## ordered MgTe0.2Se0.8 (I-4m2), hole carriers
HSE06 with spin–orbit coupling results
thermopower at 900 K for a doping level of 1e+18 cm⁻³: 720 μV/K
thermopower at 900 K for a doping level of 1e+19 cm⁻³: 522 μV/K
thermopower at 900 K for a doping level of 1e+20 cm⁻³: 322 μV/K
thermopower at 900 K for a doping level of 1e+21 cm⁻³: 117 μV/K

## AgAuS (P21/m), holes
r2SCAN with spin–orbit coupling results
remark: The undoped crystal's own electrons and holes change the coefficient by 10 μV/K or more up to 10¹⁸ per cm³ at 600 K and up to 10¹⁹ at 900 K, and the second set's often at heavier doping and lower temperature too. Those values, of which some even have their sign reversed, hang on the gap, and on giving electrons and holes the same relaxation time. r2SCAN usually makes a gap too narrow. HSE06 gives these bands a gap of 0.75 eV
thermopower at 900 K for a doping level of 1e+18 cm⁻³: -57 μV/K
thermopower at 900 K for a doping level of 1e+19 cm⁻³: 248 μV/K
thermopower at 900 K for a doping level of 1e+20 cm⁻³: 226 μV/K
thermopower at 900 K for a doping level of 1e+21 cm⁻³: 97 μV/K

## BaSiF6 (R-3m), electrons
r2SCAN with spin–orbit coupling results
thermopower at 900 K for a doping level of 1e+18 cm⁻³: -548 μV/K
thermopower at 900 K for a doping level of 1e+19 cm⁻³: -351 μV/K
thermopower at 900 K for a doping level of 1e+20 cm⁻³: -167 μV/K

## ReO3-type uranic oxide, hole carriers
HSE06 with spin–orbit coupling results
thermopower at 900 K for a doping level of 1e+18 cm⁻³: 657 μV/K
thermopower at 900 K for a doping level of 1e+19 cm⁻³: 459 μV/K
thermopower at 900 K for a doping level of 1e+20 cm⁻³: 266 μV/K
thermopower at 900 K for a doping level of 1e+21 cm⁻³: 103 μV/K

## L12 LuAl3 (Pm-3m), electrons
r2SCAN with spin–orbit coupling results
remark: The undoped crystal's own electrons and holes change the coefficient by 10 μV/K or more up to 10²¹ per cm³ at 300 K, up to 10²¹ at 600 K and up to 10²¹ at 900 K, and the second set's often at heavier doping and lower temperature too. Those values, of which some even have their sign reversed, hang on the overlap, and on giving electrons and holes the same relaxation time. r2SCAN can close a real gap. HSE06 gives these bands no gap
thermopower at 900 K for a doping level of 1e+18 cm⁻³: 0 μV/K
thermopower at 900 K for a doping level of 1e+19 cm⁻³: 0 μV/K
thermopower at 900 K for a doping level of 1e+20 cm⁻³: 0 μV/K
thermopower at 900 K for a doping level of 1e+21 cm⁻³: 0 μV/K

## BiInTe2 (R3m), electrons
HSE06 with spin–orbit coupling results
thermopower at 900 K for a doping level of 1e+18 cm⁻³: 12 μV/K
thermopower at 900 K for a doping level of 1e+19 cm⁻³: 2 μV/K
thermopower at 900 K for a doping level of 1e+20 cm⁻³: -84 μV/K
thermopower at 900 K for a doping level of 1e+21 cm⁻³: -99 μV/K

## magnesium hafnium tungsten oxide MgHfWO6 (P42nm), hole carriers
r2SCAN with spin–orbit coupling results
thermopower at 900 K for a doping level of 1e+18 cm⁻³: 727 μV/K
thermopower at 900 K for a doping level of 1e+19 cm⁻³: 529 μV/K
thermopower at 900 K for a doping level of 1e+20 cm⁻³: 332 μV/K
thermopower at 900 K for a doping level of 1e+21 cm⁻³: 149 μV/K

## barium yttrium oxide Ba2Y2O5 (P4/mmm), hole carriers
r2SCAN with spin–orbit coupling results
thermopower at 900 K for a doping level of 1e+18 cm⁻³: 789 μV/K
thermopower at 900 K for a doping level of 1e+19 cm⁻³: 591 μV/K
thermopower at 900 K for a doping level of 1e+20 cm⁻³: 395 μV/K
thermopower at 900 K for a doping level of 1e+21 cm⁻³: 219 μV/K

## potassium sodium indium arsenide K2NaInAs2 (Ibam), hole carriers
HSE06 with spin–orbit coupling results
thermopower at 900 K for a doping level of 1e+18 cm⁻³: 697 μV/K
thermopower at 900 K for a doping level of 1e+19 cm⁻³: 501 μV/K
thermopower at 900 K for a doping level of 1e+20 cm⁻³: 305 μV/K
thermopower at 900 K for a doping level of 1e+21 cm⁻³: 129 μV/K

## silver titanium oxide Ag2Ti4O9 (C2/m), conduction-band electrons
r2SCAN with spin–orbit coupling results
thermopower at 900 K for a doping level of 1e+18 cm⁻³: -730 μV/K
thermopower at 900 K for a doping level of 1e+19 cm⁻³: -532 μV/K
thermopower at 900 K for a doping level of 1e+20 cm⁻³: -333 μV/K
thermopower at 900 K for a doping level of 1e+21 cm⁻³: -137 μV/K

## brushite (CaHPO4·2H2O), conduction-band electrons
r2SCAN with spin–orbit coupling results
thermopower at 900 K for a doping level of 1e+18 cm⁻³: -549 μV/K
thermopower at 900 K for a doping level of 1e+19 cm⁻³: -352 μV/K
thermopower at 900 K for a doping level of 1e+20 cm⁻³: -168 μV/K

## ordered Zr0.5Ti0.5Se2 (P2/m), hole carriers
HSE06 with spin–orbit coupling results
thermopower at 900 K for a doping level of 1e+18 cm⁻³: 74 μV/K
thermopower at 900 K for a doping level of 1e+19 cm⁻³: 120 μV/K
thermopower at 900 K for a doping level of 1e+20 cm⁻³: 187 μV/K
thermopower at 900 K for a doping level of 1e+21 cm⁻³: 77 μV/K

## potassium platinum hydride K3PtH5 (P4/mbm), hole carriers
HSE06 with spin–orbit coupling results
thermopower at 900 K for a doping level of 1e+18 cm⁻³: 774 μV/K
thermopower at 900 K for a doping level of 1e+19 cm⁻³: 575 μV/K
thermopower at 900 K for a doping level of 1e+20 cm⁻³: 379 μV/K
thermopower at 900 K for a doping level of 1e+21 cm⁻³: 198 μV/K

## LaYZn2As2O2 (P4mm), conduction-band electrons
HSE06 with spin–orbit coupling results
thermopower at 900 K for a doping level of 1e+18 cm⁻³: -616 μV/K
thermopower at 900 K for a doping level of 1e+19 cm⁻³: -421 μV/K
thermopower at 900 K for a doping level of 1e+20 cm⁻³: -246 μV/K
thermopower at 900 K for a doping level of 1e+21 cm⁻³: -106 μV/K

## lithium ytterbium antimonide LiYbSb (Pnma), conduction-band electrons
r2SCAN with spin–orbit coupling results
remark: The undoped crystal's own electrons and holes change the coefficient by 10 μV/K or more up to 10²¹ per cm³ at 300 K, up to 10²¹ at 600 K and up to 10²¹ at 900 K, and the second set's often at heavier doping and lower temperature too. Those values hang on the overlap, and on giving electrons and holes the same relaxation time. r2SCAN can close a real gap
thermopower at 900 K for a doping level of 1e+18 cm⁻³: -73 μV/K
thermopower at 900 K for a doping level of 1e+19 cm⁻³: -73 μV/K
thermopower at 900 K for a doping level of 1e+20 cm⁻³: -72 μV/K
thermopower at 900 K for a doping level of 1e+21 cm⁻³: -64 μV/K

## Sr2Ge3O8 (C2/m), conduction-band electrons
HSE06 with spin–orbit coupling results
thermopower at 900 K for a doping level of 1e+18 cm⁻³: -512 μV/K
thermopower at 900 K for a doping level of 1e+19 cm⁻³: -316 μV/K
thermopower at 900 K for a doping level of 1e+20 cm⁻³: -139 μV/K